Calculated properties

Within PBEsol+DMFT, Au$_{3}$NiIn$_{2}$ (space group P3m1) is found to have an electronic specific heat coefficient C$_{el}$/T of 7.386 mJ/(mol K²). Within r2SCAN meta-GGA, Sc2FeRu5Si2 (space group P4/mbm) is found to have an energy above the convex hull of 19 meV per atom, a crystal binding energy relative to isolated atoms of 5.94 eV/atom, a Fermi-level density of states of 0.59 per eV per atom, an unrenormalised electronic heat capacity coefficient of 14.0 mJ/(mol K²) and a mass per unit volume of 8.00 g/cm3.